DFT results

GeSi2C2Sn (P3m1) was studied in PBE, where its volume of the unit cell equals 95.06 Å³ and its number of atoms in the cell equals 6.
orthorhombic (NH4)2H2P2O6 (Pccn) was studied in r²SCAN+rVV10, where its volume of the unit cell equals 746.4 Å³ and its number of atoms in the cell equals 80.